DFT results

compound	symmetry	method	result
Ti4C3O	R-3m	PBEsol	unit cell volume (hexagonal axes) 237.1 Å³; number of formula units Z 3; volume per atom 9.880 Å³
NbRhGe	Pnma	r2SCAN	cell volume (Z = 4) 184.6 Å³